Simulation summary

| formula | space group | functional | remark | magnetic moment [μB/formula unit] |
|---|---|---|---|---|
| Cu₃CrSe₄ | P-43m, No. 215 | optB88-vdW | - | 1.00 |
| ZrNiS₂ | C2/m, No. 12 | r²SCAN+rVV10 | - | 0.00 |
| Ru₂Ba₃P₄ | Aem2, No. 39 | r2SCAN | - | 0.00 |
| PbAuCa | P-6m2, No. 187 | r2SCAN | - | 0.00 |
| Ga₂Ru₂YB | P4/mmm, No. 123 | r2SCAN | - | 0.00 |
| ScRh4Si2 | Pnma | r2SCAN | - | 0.00 |
| NiFeO₅P | C2/c, No. 15 | HSE06 | - | 0.00 |
| Cr₃Hg₂O₈ | P4bm, No. 100 | r2SCAN | another spin order may be lower | 2.00 |